1. Cd₈Se₅Te₃ (space group P3m1): r2SCAN unit cell volume 498.9 Å³, number of formula units Z 1, volume per atom 31.18 Å³